Within r²SCAN, KTl3C4O12 (R32, no. 155) is found to have a ρλ product along the least favorable axis of 56.8 ×10⁻¹⁶ Ω m².
Within r2SCAN+U, CoYF7 (P21/c, no. 14) is found to have a minimum cobalt–fluorine bond distance d_min of 1.77 Å and a minimum yttrium–fluorine bond distance d_min of 2.15 Å.
Within r²SCAN, Mg4RhPt3 (I4/mmm) is found to have a volume-normalized absorption cross section of a small nanosphere in water (400–700 nm) of 20 μm²/μm³ and a volume-normalized absorption cross section of a small nanosphere in water (700–1350 nm) of 4.0 μm²/μm³.
Within r²SCAN, MgAg2SiS4 (I-42m, no. 121) is found to have a Raman shift of the strongest line of 67 cm-1, a percentage contribution of the strongest mode to the total integrated Raman intensity of 25, a Raman efficiency dS/dΩ of the most intense line of 500 ×10⁻⁹ per cm per sr, a Raman efficiency summed over all modes of 2000 ×10⁻⁹ per cm per sr and an isotropic average of the electronic dielectric tensor of 5.28.
Al2NiY (Cmcm, no. 63) was studied in r²SCAN, where its EFG Vzz (Y) equals -7.95 ×10²¹ V/m², its Y quadrupolar asymmetry parameter ηQ equals 0.75, its EFG Vzz (Ni) equals 2.98 ×10²¹ V/m², its Ni quadrupolar asymmetry parameter ηQ equals 0.20, its absolute value of the nuclear quadrupole coupling constant of nickel equals 11.7 MHz and its highest NQR transition frequency for Ni equals 5.88 MHz.
AlCu2LaMg (I-4m2, no. 119) was studied in HSEsol (remark: without LO-TO splitting), where its top zone-centre optical mode equals 292 cm-1.
BaMgBiH (P4/nmm) was studied in GGA-PBEsol, where its conduction-band effective mass equals 0.31 m0.
Sn2Ir (Fm-3m, no. 225) was studied in MS0, where its density of states N(E) averaged over approximately EF ± 0.2 eV equals 0.404 states/eV per atom and its mean magnitude of the group velocity on the Fermi surface equals 7.988 10⁵ m/s.
A native Se interstitial (Se_i) in spinel ZnY2Se4 was studied in r2SCAN+rVV10 with HSE06 band edges, where its zero-phonon transition energy for electron capture by the q = +1 defect equals 0.70 eV, its dFC (electron capture, initial charge state +1) equals 0.42 eV, its average phonon energy ⟨ħω⟩ for electron trapping at a defect of charge +1 equals 21 meV, its lower bound to the Huang-Rhys S factor for electron capture at a centre in charge state +1 equals 20.0 and its classical activation energy for non-radiative electron capture by a centre of charge +1 equals 0.05 eV.
InScMnBr6 (P312, no. 149) was studied in r2SCAN+U+rVV10, where its mean Mn Bader volume equals 12.3 Å^3, its mean Sc Bader volume equals 10.4 Å^3, its mean In Bader volume equals 30.7 Å^3 and its mean Br Bader volume equals 38.1 Å^3.
Within r2SCAN+U, CuNi2O4 (Fd-3m) is found to have a G-modulus of 32.1 GPa, an elastic modulus of 91.0 GPa, a transverse contraction ratio of 0.42, a density of 5.98 g/cm³, a bulk modulus of 187 GPa and a universal anisotropy of 3.9.
Within r2SCAN+rVV10, OsOBr2 (Immm) is found to have a density of 7.32 g/cm³, an energy above the convex hull of competing phases of -51 meV atom⁻¹ and a cohesion energy of 4.20 eV/atom.
Within r²SCAN, MgSO4 (Pnma, no. 62) is found to have an average phonon frequency of the Mg atoms of 287 cm-1, an average phonon frequency of the S atoms of 705 cm-1 and an average phonon frequency of the O atoms of 534 cm-1.
Within r²SCAN, TiAgLaO4 (P4/nmm, no. 129) is found to have an energy above the hull (EAH) of 83 meV atom⁻¹, a cohesion energy of 6.07 eV/atom and a density of 6.37 g/cm³.
Within r²SCAN, Ga5PtPdCa (Imm2, no. 44) is found to have a number of 4p electrons per gallium atom in filled states of 2.2 and an EF-referenced center of mass of the occupied Ga 4p partial DOS of -3.79 eV.
Within HISS+SOC, Ca4GeTe5 (I4) is found to have a cell volume per atom of 31.8 A^3/atom.
Within r2SCAN+rVV10, Tl2SeOF4 (Cmcm, no. 63) is found to have a minimum selenium–oxygen bond distance d_min of 1.62 Å, a minimum selenium–fluorine bond distance d_min of 1.99 Å and a minimum thallium–fluorine bond distance d_min of 2.70 Å.
Ag2LaF8 (I422, no. 97) was studied in r²SCAN, where its formation energy from the elements equals -2.36 eV/atom.
Within PET-MAD-S 1.6 (machine-learned potential), MoV2C2 (R-3m) is found to have a min. optical phonon freq. at Γ (imag. as negative) of 146.9 cm-1.
C12H12BN8O4PbRe (P-1, no. 2) was studied in r2SCAN+rVV10, where its number of 2p electrons per nitrogen atom in filled states equals 3.6, its barycentre of the filled part of the N 2p band referenced to the valence band edge Ev equals -4.88 eV, its number of 1s electrons per hydrogen atom in filled states equals 0.7 and its barycentre of the filled part of the H 1s band referenced to the valence band edge Ev equals -6.62 eV.
PuCoSn (P-62m) was studied in r²SCAN, where its ωp equals 1.92 eV, its Fermi-surface rms average of vF equals 1.49 ×10⁵ m/s, its product of resistivity and mean free path equals 29.1 ×10⁻¹⁶ Ω m², its minimum unscreened plasma frequency equals 1.83 eV, its ħω_p (max) equals 2.08 eV and its resistivity–mean free path product along the best axis equals 21.6 ×10⁻¹⁶ Ω m².
Nb3Te4S2 (C2/m, no. 12) was studied in r2SCAN+rVV10, where its stiffness matrix element C44 equals 34.1 GPa, its stiffness matrix element C55 equals 21.8 GPa, its stiffness matrix element C66 equals 28.8 GPa, its stiffness matrix element C15 equals 5.5 GPa, its stiffness matrix element C25 equals 3.9 GPa and its stiffness matrix element C35 equals 27.7 GPa.
MoP (P63/mmc, no. 194) (+2% (0001) biaxial strain) was studied in TPSS, where its density of states N(E) averaged over approximately EF ± 0.2 eV equals 0.429 states/eV per atom and its mean magnitude of the group velocity on the Fermi surface equals 5.779 10⁵ m/s.
CoTiGe (Pnma, no. 62) was studied in HSE, where its formation energy from the elements equals -0.46 eV/atom.
Within GGA-PBEsol, Zn4S3Te (P-4m2, no. 115) is found to have a min. optical phonon freq. at Γ (imag. as negative) of 53.58 cm-1, an orientation-averaged phonon thermal conductivity at 300 K of 12.06 W/m·K, a κL (⊥ c, 300 K) of 13.83 W/m·K, a c-axis component of the lattice thermal conductivity tensor at 300 K of 8.524 W/m·K and a mean phonon thermal conductivity κph at 300 K, excluding phonon-isotope scattering of 12.73 W/m·K.
Within r²SCAN, Y2AsP (P4/mmm) (remark: metallic, and in good metals electrons carry most of the heat) is found to have a Pugh's ductility index (B/G) of 1.41, a longitudinal acoustic velocity of 5.80 km s⁻¹, a S-wave velocity VS of 3.51 km s⁻¹, an average sound velocity of 3.88 km s⁻¹, a Debye temperature of 401 K and a κph,min of 0.86 W/m·K.
Within r²SCAN, BaH2SiP4O14 (P-1, no. 2) (temperature: 600 K) is found to have a median mean free path (MFP) of heat-conducting phonons of 1.9 nm and a median group velocity vg of the heat carriers of 2.4 km s⁻¹.
Pt on the Pd site (Pt_Pd) (5-fold site) in TiPd3La2Ge4 (C222, no. 21) (1 of 9 replaced) was studied in optB88-vdW (remark: doubtful: it includes the strain energy of another functional's geometry), where its substitutional energy equals -0.33 eV.
TaBaKS4 (P21/m, no. 11) was studied in r2SCAN+rVV10, where its absolute value of the nuclear quadrupole coupling constant of barium equals 33.3 MHz, its highest NQR transition frequency for Ba equals 18.5 MHz, its EFG Vzz (Ta) equals -10.4 ×10²¹ V/m², its Ta quadrupolar asymmetry parameter ηQ equals 0.28, its absolute value of the nuclear quadrupole coupling constant of tantalum equals 800 MHz and its highest NQR transition frequency for Ta equals 170 MHz.
VRh4Ir (Cmmm) was studied in r²SCAN (remark: metallic, and in good metals electrons carry most of the heat), where its Pugh's ductility index (B/G) equals 1.72, its longitudinal acoustic velocity equals 6.21 km s⁻¹, its S-wave velocity VS equals 3.55 km s⁻¹, its average sound velocity equals 3.95 km s⁻¹, its Debye temperature equals 492 K and its κph,min equals 1.3 W/m·K.
Ga9AgMg2 (P4/mmm, no. 123) was studied in r²SCAN, where its DOS at the Fermi level equals 0.29 per eV per atom.
Within HSE06 with spin–orbit coupling, electrons in BaSrBiSbO6 (R3) is found to have a (PF/τ)_max (300 K, abs(S) ≥ 100 μV/K) of 8.5 ×10¹⁰ W/(m K² s).